Simulation summary

| crystal | space group | functional | result |
|---|---|---|---|
| ZnSiPSb | Cc | r²SCAN | unit cell volume 364.6 Å³; number of formula units Z 4 |
| TaW$_{3}$Rh$_{2}$ | Cmmm | PET-OMat-S (machine-learned potential) | unit cell volume 188.8 Å³; number of formula units Z 2 |
| KDyS2 | P63/mmc | r²SCAN | unit cell volume 206.6 Å³; number of atoms in the cell 8 |
| TaI$_{2}$Cl$_{2}$ | Immm | HSE06+D3 | unit cell volume 575.8 Å³; number of atoms in the cell 20; volume per atom 28.79 Å³ |
| AgNb$_{3}$S$_{6}$ | P6$_{3}$/mcm | r²SCAN | unit cell volume 397.8 Å³; number of formula units Z 2; volume per atom 19.89 Å³ |
| NaAgGeSeS2 | Cc | r2SCAN+rVV10 | unit cell volume (24 atoms) 547.9 Å³ |
| CSiO$_{4}$ | C222$_{1}$ | MACE-MPA-0 (machine-learned potential) | unit cell volume (24 atoms) 255.0 Å³ |
| As₂CuF₂GaLa₄ | P6₃/mmc | r²SCAN | unit cell volume 474.6 Å³; number of formula units Z 2 |
| γ-nickel(II) orthosilicate | - | r2SCAN+D3 | unit cell volume (56 atoms) 516.3 Å³ |
| CsRbLi2Cd2Te4 | C222 | GGA-PBEsol | unit cell volume 638.1 Å³; number of atoms in the cell 20 |
| La2Rh4GaAl3 | P-4m2 | GGA-PBEsol | unit cell volume (10 atoms) 184.4 Å³ |
| rock-salt ZrC | Fm-3m | GGA-PBE | unit cell volume 104.5 Å³; number of formula units Z 4 |
| In$_{5}$N$_{2}$As$_{2}$Sb | R3m | GGA-PBEsol | unit cell volume (hexagonal axes) 711.5 Å³; number of formula units Z 3 |
| PbGe$_{2}$Si$_{2}$ | Imm2 | HISS | unit cell volume (20 atoms) 484.0 Å³ |
| MgMn$_{2}$As$_{2}$ | P$\bar{3}$m1 | r²SCAN | unit cell volume 97.55 Å³; number of formula units Z 1; volume per atom 19.51 Å³ |
| ZrFeSb | F$\bar{4}$3m | GGA-PBE | unit cell volume 234.0 Å³; number of atoms in the cell 12; volume per atom 19.50 Å³ |